Calculated properties

At the SevenNet-0 (machine-learned potential) level, zinc-blende MoN shows an energy relative to the P63/mmc structure of 272.9 meV/atom.